Calculated properties

| crystal | space group | theory | modulus of elasticity in shear [GPa] | Young modulus [GPa] |
|---|---|---|---|---|
| trigonal HgGeTe | #156 | r2SCAN+rVV10 | 13 | 34 |